Computed values

With HSE06 with spin–orbit coupling, we obtain for conduction electrons in Ba3Lu4O9 [R32] a (PF/τ)_max (300 K) of 10 ×10¹⁰ W/(m K² s), a (PF/τ)_max (600 K) of 16 ×10¹⁰ W/(m K² s) and a (PF/τ)_max (900 K) of 18 ×10¹⁰ W/(m K² s).

With r2SCAN, we obtain for NaTaS6 [Cc] a CBM effective mass of 4.10 mₑ.

Calculations on Sr4AsCl5 [C2/m] with r2SCAN+rVV10 yield an enthalpy of formation of -2.52 eV/atom.

Calculations on Ti2Rh3Zn [P4/mmm] with r2SCAN yield a ⟨V_Bader⟩(Ti) of 9.1 Å³, a ⟨V_Bader⟩(Rh) of 18.6 Å³ and a ⟨V_Bader⟩(Zn) of 11.6 Å³.

Calculations on a random solid solution of InxAl1−xN (x = 0.883) [P6_3mc] with r2SCAN yield an atomic volume of 14.9 A^3/atom.

Calculations on Sr2Pt3SnGe4 [P-4m2] with r2SCAN yield a real part ε1 of the complex permittivity for 633 nm light of -2.7 and an imaginary part of the dielectric function at 633 nm of 16.

With HSE06, we obtain for Sb4Te3 [R-3m] a calculated energy gap of 0.00 eV.

Calculations on BaCa2LaAu4 [R-3m] with r2SCAN yield an enthalpy of formation of -0.80 eV/atom.

Calculations on Ni3ZnB [P63/mmc] with r2SCAN yield a real part ε1 of the complex permittivity for 633 nm light of -8.5 and an imaginary part of the dielectric function at 633 nm of 11.

With r2SCAN+rVV10, we obtain for the (110) surface plane of ordered PdGe0.5Si0.5 [P4mm] (t_film = 14.5 Å) a calculated energy gap of 0.00 eV.

Calculations on Cd4HgSeTe4 [I-4m2] with PET-OMAD-S (machine-learned potential) yield a wavenumber of the lowest-lying optical phonon at the Brillouin zone centre (negative if imaginary) of 20.90 cm^-1.

Calculations on rhombohedral KYS2 (0001) covered by cubic Rh (111) with r2SCAN+rVV10 with HSE06 band edges (remark: this method failed a lab check: a barrier's change between two metals on one substrate) yield an electron Schottky barrier of 2.94 eV and a hole Schottky barrier of 0.31 eV.